r2SCAN meta-GGA predicts that ScIr$_{2}$Al [Fm-3m] has a cell volume V (Z = 4) of 238.4 Å³.
rev-vdW-DF2 gives GeBi$_{2}$S$_{4}$ [R-3m] a unit-cell volume (hexagonal axes, Z = 3) of 490.2 Å³ and a volume per atom of 23.34 Å³.
MEAM (force field) gives Fe$_{4}$Co$_{3}$Ni [Im-3m] a unit cell volume of 185.6 Å³ and a number of atoms in the cell of 16.
DFT (PBEsol) gives TiTcPtAl [F-43m] a unit-cell volume (Z = 4) of 226.8 Å³.
PET-MAD-S 1.6 (machine-learned potential) predicts that K$_{3}$VO$_{4}$ [I-42m] has a unit-cell volume (Z = 2) of 321.2 Å³.
r2SCAN meta-GGA predicts that gamma-MnS [P6$_{3}$mc] has a unit cell volume of 85.60 Å³, a number of atoms in the cell of 4 and a volume per atom of 21.40 Å³.
DFT (PBE) gives Co13TbEr2C2 [No. 191] a volume of the unit cell (18 atoms) of 225.7 Å³.
mBEEF predicts that CsNa$_{2}$SbSe$_{4}$ [I-42m] has a unit cell volume (Z = 2) of 561.4 Å³ and a volume per atom of 35.09 Å³.
r2SCAN+rVV10 predicts that RbP4N7 [Pnma] has a conventional cell volume (Z = 4) of 569.3 Å³.
HSE06 hybrid DFT gives LaCuZnGe$_{2}$ [I-4m2] a unit-cell volume (Z = 2) of 190.1 Å³.
r2SCAN meta-GGA gives ordered In$_{0.5}$Al$_{1.5}$O$_{3}$ [P2$_{1}$/c] a unit-cell volume of 431.6 Å³, a number of atoms in the cell of 40 and a volume per atom of 10.79 Å³.
r2SCAN meta-GGA predicts that InGaSe$_{3}$ [P6$_{3}$/mmc] has a conventional cell volume (Z = 2) of 249.3 Å³.
MEAM (force field) gives Li [Im-3m] a unit-cell volume (2 atoms) of 44.07 Å³ and a volume per atom of 22.03 Å³.
rev-vdW-DF2 gives Mg$_{2}$P$_{2}$Se$_{6}$ [R-3] a cell volume V (hexagonal axes, 30 atoms) of 716.4 Å³ and a volume per atom of 23.88 Å³.
SevenNet-l3i5 (machine-learned potential) gives Sr$_{2}$CaNi$_{9}$ [R3m] a cell volume (hexagonal axes, Z = 3) of 549.0 Å³.
rigid-ion Morse (force field) gives Mn$_{2}$SnTiO$_{6}$ [R3] a unit cell volume (hexagonal axes) of 350.3 Å³ and a number of formula units Z of 3.
DFT (PBEsol) predicts that NbSiC$_{2}$ [P3m1] has a unit cell volume of 97.15 Å³, a number of atoms in the cell of 8 and a volume per atom of 12.14 Å³.
r2SCAN meta-GGA gives MnPd$_{5}$ [Cmmm] a unit cell volume of 178.5 Å³ and a number of atoms in the cell of 12.
MACE-MPA-0 (machine-learned potential) gives SmPtSi [I4$_{1}$md] a volume of the unit cell of 254.0 Å³ and a number of atoms in the cell of 12.
r2SCAN meta-GGA gives Pd12AuSn3 [P4/mmm] a cell volume (Z = 1) of 255.5 Å³ and a volume per atom of 15.97 Å³.
BEEF-vdW predicts that TaNi2AlGe2 [I4mm] has a conventional cell volume (Z = 4) of 337.4 Å³ and a volume per atom of 14.06 Å³.
r2SCAN meta-GGA predicts that Y2SiP [Cmcm] has a cell volume of 360.3 Å³ and a number of atoms in the cell of 16.
CHGNet 0.3.0 (machine-learned potential) gives NiHfO$_{3}$ [R-3] a unit-cell volume (hexagonal axes, 30 atoms) of 345.5 Å³.
r2SCAN meta-GGA gives Zr$_{5}$Ge$_{3}$B [P6$_{3}$/mcm] a volume of the conventional unit cell of 324.5 Å³ and a number of formula units Z of 2.